With PBEsol, we obtain for orthorhombic PdTa₂ (No. 69) a transverse acoustic velocity vT in polycrystalline form of 2.062 km s⁻¹ and a Debye temperature from elastic constants of 271.9 K.